First-principles data

VCdBr4 (#12) by HSE06+D3(BJ) → lowest zone-center optical phonon frequency (negative if imaginary) 61.53 cm^-1